DFT results

Task: estimate the r2SCAN+U, with HSE06's ε∞ result for manganese(III) arsenate in P2₁/c, monoclinic.
Answer: highest vibration at Γ, with the longitudinal shift 963 cm⁻¹ and static birefringence 0.266